Calculations on SnGe9 (#160) with GGA-PBEsol yield a cell volume V (hexagonal axes) of 720.3 Å³ and a number of atoms in the cell of 30.
Calculations on Pb3ZnSn2S6 (#12) with GGA-PBEsol yield a conventional cell volume of 564.7 Å³ and a number of atoms in the cell of 24.